DFT results

| Formula | Space group | Theory | Remark | Result |
|---|---|---|---|---|
| LiBeN2H5F4 | Pna21 | r2SCAN with HSE06 band edges | only lower bounds; Its two limits cross in one growth, so at every Fermi level some native defect's formation energy is below zero, and by these energies the crystal would disorder or decompose in that growth | p-type doping limit above the VBM 3.72 eV |
| Au2O3 | Fdd2 | r2SCAN with HSE06 band edges | only lower bounds | p-type doping limit above the VBM -0.40 eV; n-type pinning energy below the conduction band minimum -0.66 eV |